We ran PW91 on LaRu<sub>2</sub>Si<sub>2</sub> (I4/mmm) and found that its unit-cell volume (10 atoms) is 180.2 Å³ and its volume per atom is 18.02 Å³.

When Mg<sub>2</sub>Al (Cmcm) is calculated with revTPSS, the unit-cell volume is 241.6 Å³ and the number of atoms in the cell is 12.

When GaAlSe<sub>3</sub> (Cmc2<sub>1</sub>) is calculated with DFT-r2SCAN, the unit-cell volume is 475.4 Å³, the number of atoms in the cell is 20 and the volume per atom is 23.77 Å³.

We ran DFT-r2SCAN on GaInFeYN4 (#160) and found that its unit-cell volume (hexagonal axes, 24 atoms) is 322.6 Å³.

We ran DFT-PBEsol on LaAgO<sub>2</sub> (P6<sub>3</sub>/mmc) and found that its unit-cell volume (8 atoms) is 151.2 Å³.

When Ba<sub>2</sub>SeTe (R3m) is calculated with MS0, the unit-cell volume (hexagonal axes) is 485.0 Å³ and the number of formula units Z is 3.

When Cu3Au-type PtCu<sub>3</sub> is calculated with AM05, the unit-cell volume is 49.20 Å³ and the number of atoms in the cell is 4.

When Bi<sub>2</sub>Cu(SeO<sub>3</sub>)<sub>4</sub> (P2<sub>1</sub>/c) is calculated with DFT-r2SCAN, the unit-cell volume (Z = 2) is 581.0 Å³.

When Pt2Ni6GeSi7 (Pm) is calculated with DFT-r2SCAN, the unit-cell volume is 206.3 Å³ and the number of atoms in the cell is 16.

When MgYPd<sub>4</sub>SnPb (C2/m) is calculated with SevenNet-0 (machine-learned potential), the unit-cell volume is 614.0 Å³ and the number of formula units Z is 4.

When Pt<sub>3</sub>Rh (Cmmm) is calculated with PET-OMAD-S (machine-learned potential), the unit-cell volume (8 atoms) is 116.9 Å³.

When double perovskite MgBa<sub>2</sub>TeO<sub>6</sub> is calculated with DFT-PBE, the unit-cell volume (40 atoms) is 553.4 Å³ and the volume per atom is 13.83 Å³.

When calcium tungsten oxide (CaWO<sub>4</sub>) (I4<sub>1</sub>/amd) is calculated with PBEsol+U, the unit-cell volume is 357.1 Å³, the number of formula units Z is 4 and the volume per atom is 14.88 Å³.

We ran DFT-PBE on Sc3AlN (Pm-3m) and found that its unit-cell volume is 86.05 Å³ and its number of atoms in the cell is 5.

We ran DFT-PBEsol on PbGeCSi (R3m) and found that its unit-cell volume (hexagonal axes, 12 atoms) is 236.8 Å³.

We ran PET-MAD-S 1.6 (machine-learned potential) on V5Mo (P4/mmm) and found that its unit-cell volume (Z = 1) is 83.15 Å³.

We ran MACE-MPA-0 (machine-learned potential) on InAl<sub>5</sub>N<sub>5</sub>Sb (P3m1) and found that its unit-cell volume (Z = 1) is 164.1 Å³.

We ran EAM (force field) on WPt3 (Pm-3n) and found that its unit-cell volume is 130.1 Å³ and its number of formula units Z is 2.

We ran DFT-r2SCAN on ScPb (Pnma) and found that its unit-cell volume is 201.8 Å³ and its number of formula units Z is 4.

We ran r²SCAN+rVV10 on TiCu2Sn (P4/mmm) and found that its unit-cell volume (Z = 1) is 60.85 Å³.

When ordered Si<sub>0.5</sub>Ge<sub>0.5</sub> (Cm) is calculated with DFT-PBEsol, the unit-cell volume (16 atoms) is 343.2 Å³.

We ran r²SCAN+SOC on LaAgIn<sub>5</sub> (P4/mmm) and found that its unit-cell volume (7 atoms) is 180.5 Å³.

When Sr2IrAl (R3m) is calculated with rev-vdW-DF2, the unit-cell volume (hexagonal axes) is 385.6 Å³, the number of atoms in the cell is 12 and the volume per atom is 32.13 Å³.

We ran DFT-r2SCAN on Th<sub>16</sub>Au<sub>15</sub>In<sub>16</sub> (I-43m) and found that its unit-cell volume is 2592 Å³ and its number of formula units Z is 2.